| Compound | Symmetry | System | Method | Result |
|---|---|---|---|---|
| Cu2AgAu | Fm-3m | - | DFT (r2SCAN) | plasma frequency ω_p 8.65 eV; √⟨v_F²⟩ 12.1 ×10⁵ m/s; ρ·λ 8.02 ×10⁻¹⁶ Ω m² |
| IrSi3P3 | P2_1 | p-type transport | r²SCAN+SOC | thermopower at 300 K for a doping level of 1e+18 cm⁻³ 612 μV K⁻¹; thermopower at 300 K for a doping level of 1e+19 cm⁻³ 415 μV K⁻¹; thermopower at 300 K for a doping level of 1e+20 cm⁻³ 229 μV K⁻¹; thermopower at 300 K for a doping level of 1e+21 cm⁻³ 73 μV K⁻¹ |
| Ca2LaPt2 | P2_1/m | - | DFT (r2SCAN) | DOS(E_F) (with SOC) 0.40 per eV per atom; cohesion energy calculated with SO coupling 4.55 eV/atom |
| La2Cu2Pb(041) | Cmmm | - | DFT (r2SCAN) | work function 2.91 eV |
| FeHfTaO6 | P4_2nm | - | r²SCAN+U | number of electrons in occupied 2p states per O atom 5.0; VBM-referenced center of mass of the occupied O 2p partial DOS -2.59 eV |
| CuMgV2O6 | P1 | - | r²SCAN+U | maximum on-site magnetic moment 0.71 μ_B; J_s 0.12 T |
| C5H13NO | P21/c | - | r²SCAN+rVV10 | E_hull 62 meV per atom; cohesive energy per atom 4.13 eV/atom; theoretical density 1.16 g cm⁻³ |
| Ca2Au3Zn4Al | P-4m2 | - | DFT (r2SCAN) | E_form -0.50 eV/atom |